Simulation summary

Cl<sub>6</sub>MgRbRh in P312 by G0W0+BSE → first bright exciton energy E<sub>X</sub> 4.234 eV